Calculated properties

| compound | symmetry | system | observed | theory | remark | result |
|---|---|---|---|---|---|---|
| cubic elemental chromium (Cr) | Im-3m | - | bulk modulus 160 GPa (bcc) | r2SCAN meta-GGA | - | bulk modulus B 107 GPa |
| amorphous Al0.66La0.34O1.5 | - | - | - | r2SCAN+rVV10 | a learned potential made the glass | average Al Born effective charge Z* 2.72 e; average La Born effective charge Z* 3.97 e; average O Born effective charge Z* -2.10 e |
| YTi | Pbcm | - | - | r2SCAN meta-GGA | - | plasma frequency ωp 0.49 eV; rms electron group velocity at EF 1.43 ×10⁵ m/s; λ × ρ0 323 ×10⁻¹⁶ Ω m²; ħω_p,min 0.48 eV; largest intraband plasma frequency 0.51 eV; ρλ along the most favorable axis 312 ×10⁻¹⁶ Ω m² |
| monoclinic Cu2ZnSiTe2Se2 (001) surface | C2 | terminated by half a plane of Zn over Te, from the bulk band edges | - | HSE06 hybrid DFT | - | surface IP 5.4 eV |
| trigonal Ca2GdO3 (calcium gadolinium oxide) | P-3m1 | - | - | r2SCAN+rVV10 | - | formation energy per atom -3.2 eV per atom |
| BiMg2O2(PO4) | Cmcm | - | - | r2SCAN meta-GGA | - | conduction-band Fröhlich electron–phonon coupling constant 4.84; Eb (electron polaron) 225 meV; Fröhlich coupling constant α for holes 8.56; ⟨ħω_LO⟩ 43 meV |
| hexagonal Mg-Zr compound Mg15Zr | P-6m2 | - | - | r2SCAN meta-GGA | - | ε2^inter(3 eV) 6.1; ε2^inter(5 eV) 1.1 |
| hexagonal Y2AgSi3 (yttrium silver silicide) | P-6m2 | spin-orbit: if heavy | - | r2SCAN with the coupling to phonons | - | γ (r2SCAN, with SOC correction if any) 9.51 mJ/(mol K²) |
| Cu2MoO4 | Fd-3m | electrons | - | HSE06 + SOC | - | peak thermoelectric power factor per relaxation time at 300 K 25 ×10¹⁰ W/(m K² s); peak thermoelectric power factor per relaxation time at 600 K 49 ×10¹⁰ W/(m K² s); peak thermoelectric power factor per relaxation time at 900 K 53 ×10¹⁰ W/(m K² s) |
| amorphous Mg0.38Si0.34Al0.14La0.14O1.48 | - | - | - | r2SCAN meta-GGA | a learned potential made the glass | calculated band gap (tail states included) 4.339 eV |
| orthorhombic CuScS2 (copper scandium sulfide) | Pnma | - | - | r2SCAN meta-GGA | - | formation energy per atom -1.5 eV per atom |
| Cs2NaGdHF5 | Amm2 | - | - | r2SCAN+U ΔSCF, scaled to measurement | - | estimated E_abs (Ce³⁺, lowest 4f→5d) 2.60 eV |
| rhombohedral V3N2 (vanadium nitride) | R-3c | keeping the Nb3N2 lattice | - | HISS+SOC | - | calculated bandgap 0.0 eV |
| triclinic YCo2B2 (yttrium cobalt boride) | P-1 | - | - | r2SCAN meta-GGA | - | B–B nearest-neighbor distance 1.73 Å; shortest Co–B distance 1.91 Å; shortest Y–B distance 2.73 Å |
| La4GeSi3 | Cm | - | - | r2SCAN meta-GGA | - | rigidity modulus 43.0 GPa; Young's modulus of elasticity 106 GPa; Poisson ratio 0.23; calculated density 5.67 g/cm3; bulk modulus 63.7 GPa; universal elastic anisotropy index 0.53 |
| MgNb2O6 | P21/c | at 300 K | - | r2SCAN meta-GGA | - | ω at 50% κph accumulation (100 nm grains) 91 cm⁻¹; ω at 90% κph accumulation (100 nm grains) 289 cm⁻¹ |
| Au2O2(SO4) | Pc | - | - | r2SCAN meta-GGA | - | average net Bader charge per Au atom 1.28 e; average net Bader charge per S atom 4.06 e; average net Bader charge per O atom -1.10 e |
| MgTi2O4 | P1 | - | - | r2SCAN+U | - | ratio of bulk to shear moduli (K/G) 2.86; P-wave velocity VP 7.92 km s⁻¹; transverse acoustic velocity 3.87 km s⁻¹; average sound velocity 4.35 km s⁻¹; ΘD 579 K; lower limit of lattice thermal conductivity 1.7 W/m·K |
| rhombohedral Ca-Ni-Li-Ga compound CaNiLiGa | R3m | - | - | PET-OMat-S (machine-learned potential) | - | formation energy per atom -0.3 eV per atom |
| rhombohedral ordered Y2Mg0.5Zn0.5Ag | R-3m | - | - | r2SCAN meta-GGA | - | ε2^inter(3 eV) 10; ε2^inter(5 eV) 4.8 |
| triclinic Sr5Ca3Mn5Ti3O24 | P1 | - | - | r2SCAN+U | - | opposite-spin valence band edge below the VBM 0.02 eV; onset of opposite-spin states above the bottom of the conduction band 0.00 eV |
| orthorhombic Y3GaO6(110)/cubic GeTe(110) interface | - | - | - | r2SCAN+rVV10 | - | work of interfacial separation 0.67 J m-2; shortest nearest-neighbor distance across the interface 1.95 Å; dipole-induced potential shift at the interface -1.82 eV |
| orthorhombic Pr2PdHfO7 (praseodymium palladium hafnium oxide) | Imma | - | - | r2SCAN meta-GGA | - | formation energy per atom -2.9 eV per atom |
| TaMo2B2 | P4/mbm | +2.4% biaxial strain in the (001) plane, other dimensions held | - | HISS | - | calculated bandgap 0.0 eV |
| monoclinic gallium metaphosphate (GaP3O9) | Cc | - | - | r2SCAN meta-GGA | - | distance to the convex hull 8 meV/atom; crystal binding energy relative to isolated atoms 5.25 eV per atom; calculated density 3.26 g/cm3 |
| triclinic C14H13BN6ORuS | P-1 | - | - | r2SCAN+rVV10 | - | ruthenium electric field gradient (Vzz) 9.46 ×10²¹ V/m²; ηQ(Ru) 0.41; unsigned quadrupole coupling constant (QCC) of Ru 105 MHz; frequency of the uppermost Ru NQR line 30.6 MHz; boron electric field gradient (Vzz) -1.39 ×10²¹ V/m²; ηQ(B) 0.11 |
| triclinic C16H16N2OS | P-1 | - | - | r2SCAN+rVV10 | - | density-of-states mass of conduction electrons 4.0 m₀; effective density of states for electrons at T = 300 K 2e+20 per cm³; energy distance from the lowest conduction band to the next 0.15 eV; hole mass 17 m₀; effective hole mass for density of states calculations 9.0 m₀; effective density of states in the valence band at 300 K 6.8e+20 per cm³ |
| BaCoF6 | R-3m | - | - | TASK | - | net magnetic moment μ 0.6 μB/atom |
| LaSc2Ga3 | P4/mmm | - | - | r2SCAN meta-GGA | - | real part of the relative permittivity at 633 nm -4.3; imaginary part of the dielectric function at 633 nm 25 |
| monoclinic K3Bi2PuTe6 (potassium bismuth plutonium telluride) | C2/m | - | - | r2SCAN+rVV10 | - | V/N 36 Å³ per atom |
| tetragonal MgInGaSe4 (magnesium indium gallium selenide) | I-4 | - | - | r2SCAN+rVV10 | - | electron mass m* in the basal (ab) plane 0.19 m₀; effective mass of electrons along the crystallographic c axis 0.22 m₀ |
| monoclinic TiSn(PO4)2 | P2_1/m | - | - | r2SCAN meta-GGA | - | shortest P–O distance 1.48 Å; shortest Ti–O distance 1.86 Å; shortest Sn–O distance 2.12 Å |